Computed values

Calculations on O2 Sn2 Ti5 V1 (No. 38) (at p = 9 GPa) with PBEsol+DMFT yield a Sommerfeld constant of 21.87 mJ/(mol K²).
With PBEsol+DMFT, we obtain for Co1 Mg8 (No. 189) a Sommerfeld constant of 11.133 mJ/(mol K²).
Calculations on HoTiGe (P4/nmm) with PBEsol+DMFT yield a Sommerfeld constant of 7.527 mJ/(mol K²).
Calculations on Al1 Pd8 (No. 12) (with the lattice vectors of Au8Al) with PBEsol+DMFT yield a Sommerfeld constant of 28.287 mJ/(mol K²).
With PBEsol+DMFT, we obtain for the (110) surface of Fe5GaAl4 (P4/mmm) (6.0 Å film) a Sommerfeld constant of 136.5 mJ/(mol K²).
With PBEsol+DMFT, we obtain for Mo1 Nb1 (No. 65) a Sommerfeld constant of 3.134 mJ/(mol K²). As measured, Nb0.5Mo0.5 (alloy, bcc, Im-3m) has a Sommerfeld coefficient of 2.01 mJ/(mol K²).
With PBEsol+DMFT, we obtain for Ti1 W3 (No. 40) a Sommerfeld constant of 9.200 mJ/(mol K²).
Calculations on Rh3 V1 (No. 221) with PBEsol+DMFT yield a Sommerfeld constant of 6.408 mJ/(mol K²).
With PBEsol+DMFT, we obtain for the (110) surface of Zr2TaFe (P4mm) (8.8 Å film) a Sommerfeld constant of 14.520 mJ/(mol K²).
Calculations on C2 Hf1 Pb2 V3 (No. 156) with PBEsol+DMFT yield a Sommerfeld constant of 14.344 mJ/(mol K²).
With PBEsol+DMFT, we obtain for Ir2 Mn1 V1 (No. 123) a Sommerfeld constant of 29.848 mJ/(mol K²).
Calculations on Ag1 In4 Ni1 (No. 123) with PBEsol+DMFT yield a Sommerfeld constant of 5.544 mJ/(mol K²).